{"formula": "Ge0.18Sb0.24S0.58 glass", "xc": "r2SCAN+rVV10", "remark": "a learned potential made the glass", "density [g/cm³]": 3.66}
{"formula": "Bi2O2S (bismuth oxysulfide)", "sg": "Pnnm", "xc": "r2SCAN+rVV10", "density [g/cm³]": 9.06, "energy above competing phases [meV/atom]": -45, "cohesive energy [eV/atom]": 3.86}
{"formula": "ordered FrCs0.5Rb0.5PtH2", "sg": "Amm2", "xc": "hybrid DFT (HSE06)", "density [g/cm³]": 6.485, "mean distance to the nearest neighbour [Å]": 2.270, "lattice constant a [Å]": 6.356, "lattice constant b [Å]": 6.358, "lattice constant c [Å]": 13.41, "mean distance from Fr to its 5 nearest neighbours [Å]": 3.184}
{"formula": "scheelite-type barium molybdate", "xc": "r2SCAN+U+rVV10", "density [g/cm³]": 5.00, "energy above competing phases [meV/atom]": -89, "experiment": "density 4.975 g/cm³ (scheelite)"}
{"formula": "LiHf3NiPt2AlSn2", "sg": "Imm2", "xc": "DFT-PBEsol", "density [g/cm³]": 11.58, "energy above competing phases [meV/atom]": 34}
{"formula": "Ba2ZnTeS5", "sg": "Cmc21", "xc": "r2SCAN+rVV10", "density [g/cm³]": 4.54}
{"formula": "OsC4O4", "sg": "Ibam", "xc": "r2SCAN+rVV10", "density [g/cm³]": 3.728, "mean distance to the nearest neighbour [Å]": 1.240, "lattice constant a [Å]": 6.713, "lattice constant b [Å]": 13.88, "lattice constant c [Å]": 5.779, "mean distance from the Os site to its 4 nearest neighbours [Å]": 1.944}
{"formula": "AuGaSn", "sg": "P4/nmm", "xc": "DFT (r2SCAN)", "density [g/cm³]": 9.69, "energy above competing phases [meV/atom]": 51, "cohesive energy [eV/atom]": 3.29, "states at Fermi level [per eV per atom]": 0.33}
{"formula": "B2O2S", "sg": "C2", "xc": "r2SCAN+rVV10", "density [g/cm³]": 2.07, "energy above competing phases [meV/atom]": 47, "cohesive energy [eV/atom]": 6.11}
{"formula": "Hf4Zr3N", "sg": "P6_322", "xc": "DFT (r2SCAN)", "density [g/cm³]": 10.25, "energy above competing phases [meV/atom]": 24, "cohesive energy [eV/atom]": 6.43, "states at Fermi level [per eV per atom]": 0.61}
{"formula": "Th", "sg": "Fm-3m", "xc": "DFT (r2SCAN)", "density [g/cm³]": 12.04, "cohesive energy [eV/atom]": 5.94, "states at Fermi level [per eV per atom]": 1.155, "experiment": "density 11.72 g/cm³ (ccp), cohesive energy 136.6 kcal/mol (fcc, heat of sublimation)"}
{"formula": "Li5Sr2Mg2O2F9", "sg": "Cmcm", "xc": "DFT (r2SCAN)", "density [g/cm³]": 3.54, "energy above competing phases [meV/atom]": 36, "cohesive energy [eV/atom]": 4.84}
{"formula": "V5Te8", "sg": "P-3m1", "xc": "r2SCAN+rVV10", "density [g/cm³]": 6.48}
{"formula": "CaZnS2", "sg": "Cmc21", "xc": "DFT (r2SCAN)", "density [g/cm³]": 3.41, "energy above competing phases [meV/atom]": 129, "cohesive energy [eV/atom]": 3.96}
{"formula": "SnGe2S4Te2", "sg": "Cm", "xc": "r2SCAN+rVV10", "density [g/cm³]": 5.038, "mean distance to the nearest neighbour [Å]": 2.493, "lattice constant a [Å]": 13.35, "lattice constant b [Å]": 3.662, "lattice constant c [Å]": 9.042, "β of the conventional cell [°]": 105.1}
{"formula": "Cd2SiTe2Se2", "sg": "C2", "xc": "r2SCAN+rVV10", "density [g/cm³]": 5.42, "energy above competing phases [meV/atom]": 48, "cohesive energy [eV/atom]": 3.02}
{"formula": "W2ReRh3", "sg": "P2_1/m", "xc": "DFT (r2SCAN)", "density [g/cm³]": 16.56, "energy above competing phases [meV/atom]": 22, "cohesive energy [eV/atom]": 6.83, "states at Fermi level [per eV per atom]": 0.54}
{"formula": "Ba2NiRhSi2", "sg": "P-4m2", "xc": "r2SCAN+rVV10", "density [g/cm³]": 5.07}
{"formula": "amorphous Si43La24Nb19Bi14 oxide", "xc": "r2SCAN+rVV10", "remark": "a learned potential made the glass", "density [g/cm³]": 4.80}
{"formula": "CaCoCrVSe6", "sg": "P-1", "xc": "DFT (r2SCAN)", "density [g/cm³]": 5.24, "energy above competing phases [meV/atom]": 71, "cohesive energy [eV/atom]": 3.97, "states at Fermi level [per eV per atom]": 0.09}
{"formula": "Y4AsBiSb2", "sg": "Cmmm", "xc": "DFT (r2SCAN)", "density [g/cm³]": 6.332, "mean distance to the nearest neighbour [Å]": 3.025, "lattice constant a [Å]": 8.709, "lattice constant b [Å]": 12.28, "lattice constant c [Å]": 4.329, "mean distance from Sb to its 6 nearest neighbours [Å]": 3.072}
{"formula": "Ti4O3N", "sg": "Pm-3m", "xc": "DFT (r2SCAN)", "density [g/cm³]": 5.44, "energy above competing phases [meV/atom]": 206, "cohesive energy [eV/atom]": 6.38, "states at Fermi level [per eV per atom]": 0.58}
{"formula": "Ga0.14Ge0.17Sb0.19S0.5 glass", "xc": "a learned potential", "density [g/cm³]": 3.993, "number density [atoms/nm³]": 39.243, "mean coordination": 2.963}
{"formula": "Mn2WCo3Pt3Ni3", "sg": "P-1", "xc": "DFT (r2SCAN)", "density [g/cm³]": 13.33, "mean distance to the nearest neighbour [Å]": 2.596, "lattice constant a [Å]": 5.214, "lattice constant b [Å]": 5.230, "lattice constant c [Å]": 6.423, "mean distance from Mn to its 12 nearest neighbours [Å]": 2.630}
{"formula": "SnSi9", "sg": "I-4", "xc": "DFT (r2SCAN)", "density [g/cm³]": 2.89, "energy above competing phases [meV/atom]": 45, "cohesive energy [eV/atom]": 4.48}
{"formula": "Ge0.09Te0.71S0.2 glass", "xc": "r2SCAN+rVV10", "remark": "a learned potential made the glass; the alloy has partly unmixed", "density [g/cm³]": 5.10}
{"formula": "Cu2IrO5", "sg": "P-3m1", "xc": "DFT (r2SCAN)", "density [g/cm³]": 7.61, "energy above competing phases [meV/atom]": 285, "cohesive energy [eV/atom]": 4.12, "states at Fermi level [per eV per atom]": 0.40}
{"formula": "Li2ZrO3 (lithium zirconate)", "sg": "C2/m", "xc": "DFT (r2SCAN)", "density [g/cm³]": 4.12, "energy above competing phases [meV/atom]": 34, "cohesive energy [eV/atom]": 5.82, "experiment": "Li2ZrO3 (C2/c): density 4150 kg/m³, or 4.15 g/cm³ (298 K, theoretical density)"}
{"formula": "BaGe (barium monogermanide)", "sg": "P2_12_12_1", "xc": "DFT (r2SCAN)", "density [g/cm³]": 5.35, "energy above competing phases [meV/atom]": 51, "cohesive energy [eV/atom]": 3.62}
{"formula": "CuPt3O4", "sg": "Cmmm", "xc": "DFT (r2SCAN)", "density [g/cm³]": 11.97, "energy above competing phases [meV/atom]": 39, "cohesive energy [eV/atom]": 4.59, "states at Fermi level [per eV per atom]": 0.39}
{"formula": "CaCu2Au4", "sg": "I4/mmm", "xc": "DFT (r2SCAN)", "density [g/cm³]": 12.85, "energy above competing phases [meV/atom]": 33, "cohesive energy [eV/atom]": 3.71, "states at Fermi level [per eV per atom]": 0.35}
{"formula": "Sr2RhNbO6", "sg": "R-3", "xc": "DFT (r2SCAN)", "density [g/cm³]": 6.20, "energy above competing phases [meV/atom]": -35, "cohesive energy [eV/atom]": 5.93}